{"formula": "MnGeO3", "sg": "I41/a, #88", "xc": "DFT-HSE06", "remark": "the magnetic order is undecided", "magnetic moment [μB/formula unit]": 0.00}
{"formula": "Al3Ni4V", "sg": "P4/mmm, #123", "xc": "DFT-r2SCAN", "magnetic moment [μB/formula unit]": 0.00}
{"formula": "InNi2SbO6", "sg": "R3, #146", "xc": "DFT-r2SCAN", "magnetic moment [μB/formula unit]": 0.00}
{"formula": "MgCa8N4", "sg": "I4/m, #87", "xc": "DFT-r2SCAN", "magnetic moment [μB/formula unit]": 0.78}
{"formula": "Hf3SnC", "sg": "Cmcm", "xc": "DFT-r2SCAN", "magnetic moment [μB/formula unit]": 0.00}
{"formula": "Fe2CoNi", "sg": "Pmma", "xc": "optB88-vdW", "remark": "another spin order may be lower", "magnetic moment [μB/formula unit]": 6.88}
{"formula": "Pb2FeIrO8", "sg": "Cmmm", "xc": "DFT-r2SCAN", "magnetic moment [μB/formula unit]": 0.00}
{"formula": "Co3Ni3Cd2C2", "sg": "P4mm", "xc": "DFT-r2SCAN", "remark": "another spin order may be lower", "magnetic moment [μB/formula unit]": 4.42}
{"formula": "WAl2NaO6", "sg": "C2/c, #15", "xc": "r2SCAN+U", "magnetic moment [μB/formula unit]": 0.00}
{"formula": "Au2EuGeSi", "sg": "I4mm, #107", "xc": "DFT-r2SCAN", "magnetic moment [μB/formula unit]": 0.00}
{"formula": "AlCu5Pt4", "sg": "P-1, #2", "xc": "DFT-r2SCAN", "magnetic moment [μB/formula unit]": 0.00}
{"formula": "Nd3KTe4", "sg": "P63/mmc, #194", "xc": "r2SCAN+rVV10", "remark": "4f moments left out", "magnetic moment [μB/formula unit]": 0.00}
{"formula": "MnNi", "sg": "Amm2, #38", "xc": "rev-vdW-DF2", "magnetic moment [μB/formula unit]": 0.00}
{"formula": "Ni6Ca4O13", "sg": "Fmm2, #42", "xc": "PBE+U", "magnetic moment [μB/formula unit]": 0.00}
{"formula": "Ti2Sc2O7", "sg": "Fd-3m, #227", "xc": "r2SCAN+rVV10", "magnetic moment [μB/formula unit]": 0.00}
{"formula": "Ta3P", "sg": "I-42m, #121", "xc": "r2SCAN+rVV10", "magnetic moment [μB/formula unit]": 0.00}
{"formula": "Co3Fe2Mn", "sg": "P4/mmm, #123", "xc": "DFT-HSE06", "magnetic moment [μB/formula unit]": 14.28}
{"formula": "fluorite-type Al2Au", "xc": "DFT-r2SCAN", "magnetic moment [μB/formula unit]": 0.00}
{"formula": "Al4Ni2CuMn", "sg": "P4/mmm, #123", "xc": "DFT-PBEsol", "remark": "another spin order may be lower", "magnetic moment [μB/formula unit]": 2.41}
{"formula": "Ba2CdNpS5", "sg": "Cmc21", "xc": "r2SCAN+rVV10", "magnetic moment [μB/formula unit]": 3.00}
{"formula": "CoMgNa2F6", "sg": "R3, #146", "xc": "DFT-PBEsol", "remark": "another spin order may be lower", "magnetic moment [μB/formula unit]": 3.0}
{"formula": "NbPuCsO6", "sg": "Imma, #74", "xc": "r2SCAN+U", "magnetic moment [μB/formula unit]": 0.00}
{"formula": "Zn3AgSc4", "sg": "P4/mmm, #123", "xc": "DFT-r2SCAN", "magnetic moment [μB/formula unit]": 0.00}
{"formula": "MoMnBa2O6", "sg": "Fm-3m, #225", "xc": "PBE+U", "remark": "other calculations of this phase find no net moment", "magnetic moment [μB/formula unit]": 4.86}
{"formula": "SiSe2", "sg": "Ibam, #72", "xc": "HSE06+D3", "magnetic moment [μB/formula unit]": 0.00}
{"formula": "Au2LiCs", "sg": "I-42d, #122", "xc": "DFT-r2SCAN", "magnetic moment [μB/formula unit]": 0.00}
{"formula": "NaPdMnF6", "sg": "P42nm", "xc": "PBE+U", "remark": "another spin order may be lower", "magnetic moment [μB/formula unit]": 4.00}
{"formula": "BiAl5P4", "sg": "P21, #4", "xc": "r2SCAN+rVV10", "magnetic moment [μB/formula unit]": 0.00}
{"formula": "Mn2CdSi", "sg": "P4/mmm", "xc": "DFT-PBEsol", "remark": "another spin order may be lower", "magnetic moment [μB/formula unit]": 4.48}
{"formula": "α-Pd3Nb", "xc": "r2SCAN+rVV10", "magnetic moment [μB/formula unit]": 0.00}
{"formula": "Co3Mn2Si", "sg": "Cmmm, #65", "xc": "DFT-r2SCAN", "magnetic moment [μB/formula unit]": 9.13}
{"formula": "MnMg2Br6", "sg": "P-31m, #162", "xc": "r2SCAN+rVV10", "remark": "other calculations of this phase find no net moment", "magnetic moment [μB/formula unit]": 5.00}